## cubic Gd$_3$ScC (Pm$\bar{3}$m, cubic), with the lattice vectors of Gd$_3$ScO
r²SCAN results
lowest optical phonon frequency at Γ (imaginary shown as negative): 58.15 cm^-1

## monoclinic Sr$_2$LuCrO$_6$ (C2/m, monoclinic)
HSE results
calculated minimum direct energy gap: 1.76 eV

## Ba2SrWO6 (R-3), Eu on Sr's site
r2SCAN with HSE06 band edges results
remark: Its formation energy is below zero at every Fermi level, so either the crystal takes up this defect in bulk, or a competing phase that would limit it isn't listed
no-phonon line energy for electron trapping by the defect in charge state +2: 3.12 eV
lattice relaxation energy for electron capture by the +2 charge state: 0.54 eV
average vibrational quantum for electron capture by a centre of charge +2: 64 meV
HR factor S, lower limit (e⁻ capture, charge state +2): 8.4
classical barrier for nonradiative electron capture in the +2 charge state: 3.09 eV
PL peak position for radiative electron capture by the +2 charge state: 2.58 eV

## orthorhombic VCoNiRh (Pmmm, orthorhombic), (001) facet, VRh-terminated, with CoNi beneath and, on the other side, CoNi-terminated, with VRh beneath
r²SCAN results
avg. surface energy γ$_s$: 2.73 J m⁻²
tensile surface stress averaged over both faces and all in-plane directions: 2.2 N/m

## orthorhombic Ni$_4$PdPtIr$_2$O$_{16}$ (Cmm2, orthorhombic)
r²SCAN results
enthalpy of formation: -0.80 eV atom⁻¹

## monoclinic Ca$_2$WMoO$_6$ (P2$_1$/c, monoclinic)
r2SCAN+U shifted to the HSE06 gap results
calculated E$_{onset}$ − E$_g$: 0.44 eV
direct absorption onset at α = 10 μm⁻¹: 2.45 eV
coefficient of direct absorption for 589 nm light: 1.3 per μm
ideal solar cell efficiency for a 0.5 μm thick absorber with direct absorption only: 20.9 %

## stannite copper cadmium germanium selenide, H interstitial defect, Δμ at the growth limit of lowest defect ΔH$_f$
r2SCAN with HSE06 band edges results
defect formation energy ΔH$_D$,q (q = +1, E$_F$ = E$_V$): 1.09 eV
defect formation energy ΔH$_D$,q (q = 0, E$_F$ = E$_V$): 1.93 eV
defect formation energy ΔH$_D$,q (q = -1, E$_F$ = E$_V$): 3.23 eV

## PbSi5C6 (Pmm2)
GFN1-xTB (tight binding) results
lowest optical phonon frequency at Γ (imaginary shown as negative): 102.0 cm^-1

## tetragonal GaAlN$_2$ (I$\bar{4}$2d, tetragonal), substitutional Si on the Al site, Δμ at the growth limit of lowest defect ΔH$_f$
r2SCAN with HSE06 band edges results
E$_{form}$ (E$_F$ at midgap): -0.53 eV

## rhombohedral Ni$_3$SeO$_5$ (R3, rhombohedral)
PBEsol+U+SOC results
maximum local spin moment: 1.777 Bohr magnetons
largest single-atom μ$_{orb}$ (magnitude): 0.204 Bohr magnetons

## orthorhombic HfMo$_3$CN$_3$ (Amm2, orthorhombic)
TM results
density of states within about 0.2 eV of the Fermi energy: 0.440 states/eV per atom

## InAs(100) [F$\bar{4}$3m]/CuAlTe$_2$(001) [I$\bar{4}$2d] heterojunction, coincidence cell 2
r2SCAN+rVV10 with dielectric-dependent hybrid r2SCAN band edges results
remark: not checked against measurements
VBO (InAs − CuAlTe$_2$): -0.30 eV
CBO (InAs − CuAlTe$_2$): -2.25 eV